crystal & symmetry & functional & remark & result \\
\hline
Cd3TeS2 & C2 & HSE06 & doubtful & unit-cell volume 603.9 Å³; number of atoms in the cell 24 \\
AlIn$_4$GaP$_4$As$_2$ & Cm & HSE06 & - & unit-cell volume 593.1 Å³; number of formula units Z 2 \\
Ta$_3$Ni & P4/mmm & PBEsol & - & unit-cell volume 63.52 Å³; number of formula units Z 1 \\
Hf$_2$ZrNbS$_8$ & P$\bar{3}$m1 & PBE+D3(BJ) & - & unit-cell volume 248.9 Å³; number of atoms in the cell 12 \\
Ga$_4$AlAs$_3$Sb$_2$ & Cm & SevenNet-l3i5 (machine-learned potential) & - & unit-cell volume (20 atoms) 520.4 Å³; volume per atom 26.02 Å³ \\
InZn2 & R-3m & OFR2 & - & unit-cell volume (hexagonal axes) 179.5 Å³; number of formula units Z 3 \\
Hf2Cu2GeSiSb2 & P-4m2 & PET-OMat-S (machine-learned potential) & - & unit-cell volume (8 atoms) 147.4 Å³; volume per atom 18.42 Å³ \\
C$_{15}$H$_{10}$Cl$_2$O$_2$ & P$\bar{1}$ & r2SCAN+rVV10 & - & unit-cell volume (58 atoms) 621.8 Å³; volume per atom 10.72 Å³ \\
Ag$_2$ZnIn & P4/mmm & r2SCAN+rVV10 & - & unit-cell volume 69.92 Å³; number of formula units Z 1; volume per atom 17.48 Å³ \\
Pt$_4$TiSi$_3$ & Pm & PBEsol & - & unit-cell volume 123.1 Å³; number of atoms in the cell 8 \\
MnMg$_2$S$_3$ & I$\bar{4}$m2 & MACE-MPA-0 (machine-learned potential) & - & unit-cell volume (12 atoms) 273.2 Å³ \\
La4GePTe2 & Cmmm & r2SCAN & - & unit-cell volume (16 atoms) 510.1 Å³ \\
VW & Pm-3m & PBEsol & - & unit-cell volume (2 atoms) 28.46 Å³; volume per atom 14.23 Å³ \\
Sr3InO & Pm-3m & vdW-DF-cx & - & unit-cell volume (5 atoms) 137.0 Å³; volume per atom 27.40 Å³ \\
diamond cubic Si & - & PBEsol & - & unit-cell volume 160.6 Å³; number of atoms in the cell 8; volume per atom 20.08 Å³ \\
ScAuAg & P4/mmm & HISS & - & unit-cell volume (Z = 2) 110.8 Å³ \\
CdCl$_2$ & R$\bar{3}$m & r2SCAN+D3(BJ) & - & unit-cell volume (hexagonal axes) 222.1 Å³; number of formula units Z 3; volume per atom 24.68 Å³ \\
Sc$_3$CdO & Pm$\bar{3}$m & r2SCAN & - & unit-cell volume 86.65 Å³; number of atoms in the cell 5 \\
LaNi$_2$Ge$_2$ & I4/mmm & PBEsol & - & unit-cell volume (Z = 2) 168.8 Å³ \\
Rb$_4$HCl$_2$Br & P2/m & PBEsol & - & unit-cell volume 279.0 Å³; number of formula units Z 1; volume per atom 34.88 Å³ \\
Cs$_2$Li$_2$Cd$_2$Te$_3$Se & C2 & r2SCAN-L & - & unit-cell volume 661.8 Å³; number of formula units Z 2; volume per atom 33.09 Å³ \\
Ti$_2$W$_2$Ru$_6$CoNi$_5$ & I$\bar{4}$2m & r2SCAN & - & unit-cell volume 410.4 Å³; number of atoms in the cell 32 \\
omeiite (OsAs$_2$) & Pnnm & PW91 & - & unit-cell volume 104.5 Å³; number of formula units Z 2 \\
Sr$_4$Te$_3$ & Pm$\bar{3}$m & r2SCAN & - & unit-cell volume (7 atoms) 295.1 Å³; volume per atom 42.16 Å³ \\